{"compound": "MgCd3HgS5", "space_group": "R3m", "method": "PBEsol", "single-crystal elastic constant C13 [GPa]": 42.84, "single-crystal elastic constant C33 [GPa]": 93.76, "single-crystal elastic constant C44 [GPa]": 15.04, "Voigt-Reuss-Hill Poisson ratio ν_VRH": 0.369, "aggregate compressional wave velocity V_P [km s⁻¹]": 4.115, "transverse acoustic velocity v_T in polycrystalline form [km s⁻¹]": 1.874}
{"compound": "MgPtPd2", "space_group": "P4/mmm", "method": "HSE06", "single-crystal elastic constant C13 [GPa]": 140.2, "single-crystal elastic constant C33 [GPa]": 197.8, "single-crystal elastic constant C44 [GPa]": 77.48, "Voigt-Reuss-Hill Poisson ratio ν_VRH": 0.354, "aggregate compressional wave velocity V_P [km s⁻¹]": 4.340, "transverse acoustic velocity v_T in polycrystalline form [km s⁻¹]": 2.061}
{"compound": "YGaCO", "space_group": "R-3m", "method": "HSE12", "single-crystal elastic constant C13 [GPa]": 97.66, "single-crystal elastic constant C33 [GPa]": 272.2, "single-crystal elastic constant C44 [GPa]": 100.2, "Voigt-Reuss-Hill Poisson ratio ν_VRH": 0.230, "aggregate compressional wave velocity V_P [km s⁻¹]": 7.320, "transverse acoustic velocity v_T in polycrystalline form [km s⁻¹]": 4.334}
{"compound": "tetragonal TaNi2Ga", "space_group": "No. 123", "method": "PBEsol", "single-crystal elastic constant C13 [GPa]": 176.4, "single-crystal elastic constant C33 [GPa]": 262.5, "single-crystal elastic constant C44 [GPa]": 124.9, "Drude plasma energy ħω_p averaged over directions [eV]": 6.235, "Drude plasma frequency for light polarized in the basal plane [eV]": 6.692, "free-carrier plasma energy in the c direction [eV]": 5.201}